DFT (r2SCAN) run on MgZn2-type Re₂Sm (remark: 4f levels left out) finished: computed band gap with SOC = 0.00 eV
DFT (r2SCAN) run on monoclinic In₃Zr₂Hf₄N₃ (C2/c) finished: computed band gap with SOC = 0.00 eV
r²SCAN+rVV10 run on rhombohedral MgLa₃Sr₃Te₈ (R3̄m) finished: computed band gap with SOC = 0.00 eV
r²SCAN+rVV10 run on orthorhombic Bi₄InCa (Cmcm) finished: computed band gap with SOC = 0.00 eV
DFT (r2SCAN) run on BaRh3Sn2 (P6/mmm) finished: computed band gap with SOC = 0.00 eV
DFT (r2SCAN) run on tetragonal Ga₂ZnIrSr (P4/mmm) finished: computed band gap with SOC = 0.00 eV
hybrid DFT (HSE06) run on trigonal SnZn₂₆Te₂₇ (P3m1) finished: computed band gap with SOC = 1.93 eV
hybrid DFT (HSE06) run on HgZnSe (48.6% Hg) (F4̄3m), random alloy finished: computed band gap with SOC = 0.90 eV, computed band gap bowing parameter = 0.68 eV
hybrid DFT (HSE06) run on Cu₂Zn₀.₃₃₃Mg₀.₆₆₇SiSe₄ (Pmn2₁), random alloy finished: computed band gap with SOC = 1.90 eV, computed band gap bowing parameter = 0.19 eV
r²SCANh run on monoclinic ZrGe₁₁N₁₆ (Pm) finished: computed band gap with SOC = 3.44 eV, crystal density = 5.24 g/cm³, ΔE vs. competing phases = 49 meV/atom
DFT (r2SCAN) run on Zr5NiSb3 (P63/mcm) finished: computed band gap with SOC = 0.00 eV
hybrid DFT (HSE06) run on monoclinic Ga₈YGd₇O₂₄ (Cm) finished: computed band gap with SOC = 5.72 eV
hybrid DFT (HSE06) run on monoclinic ZrYTe₃ (C2/m) finished: computed band gap with SOC = 0.00 eV
hybrid DFT (HSE06) run on BaSn2 (Fd-3m) finished: computed band gap with SOC = 0.00 eV
hybrid DFT (HSE06) run on Ga0.75Sc0.25TaO4 (P2/c), random alloy finished: computed band gap with SOC = 5.20 eV, computed direct band gap = 5.50 eV, computed band gap bowing parameter = 0.88 eV
DFT (r2SCAN) run on tetragonal ZnAu₄Nb (P4/mmm) finished: computed band gap with SOC = 0.00 eV
DFT (r2SCAN) run on orthorhombic AlW₅V₆ (Immm) finished: computed band gap with SOC = 0.00 eV
r²SCAN's bands with HSE06's correction to the gap (with spin-orbit coupling) run on MgHfN2 (R-3m), temperature: 300, carriers: holes, doping: 19 finished: computed band gap with SOC = 2.11 eV
DFT (r2SCAN) run on La3Cu2Sn7 (Cmmm) finished: computed band gap with SOC = 0.00 eV
hybrid DFT (HSE06) run on Sn₀.₉₂₉Si₀.₀₇₁O₂ (P4₂/mnm), random alloy finished: computed band gap with SOC = 2.86 eV, computed band gap bowing parameter = 5.12 eV
hybrid DFT (HSE06) run on tetragonal Au₂RuZr (P4/mmm) finished: computed band gap with SOC = 0.00 eV
DFT (r2SCAN) run on tetragonal InAu₄Mg₅ (P4/mmm) finished: computed band gap with SOC = 0.00 eV
DFT (r2SCAN) run on tetragonal AuAg₂La₅ (I4/mcm) finished: computed band gap with SOC = 0.00 eV
DFT (r2SCAN) run on tetragonal In₃Pt₄CaBa₂ (P4̄m2) finished: computed band gap with SOC = 0.00 eV
DFT (r2SCAN) run on Pt6Zn5In (Immm) finished: computed band gap with SOC = 0.00 eV
hybrid DFT (HSE06) run on rhombohedral ScY₃Li₄S₈ (R3̄m) finished: computed band gap with SOC = 2.73 eV
HSE06 (with r²SCAN's spin-orbit coupling added) run on double perovskite BiYBa₂O₆ (Fm3̄m), gap: HSE06, wavelength: 589, thickness: 500 finished: computed band gap with SOC = 3.97 eV, computed direct–fundamental bandgap difference ΔE_g with spin-orbit coupling (SOC) = 0.01 eV
DFT (r2SCAN) run on BaPuN2 (P63/mmc) finished: computed band gap with SOC = 0.00 eV
DFT (r2SCAN) run on Mg6AgSn (P-6m2) finished: computed band gap with SOC = 0.00 eV
hybrid DFT (HSE06) run on Ge₀.₉₇₆Zr₀.₀₂₄O₂ (P4₂/mnm), random alloy finished: computed band gap with SOC = 3.74 eV, computed band gap bowing parameter = 1.64 eV
DFT (r2SCAN) run on orthorhombic IrNiMo (Imm2) finished: computed band gap with SOC = 0.00 eV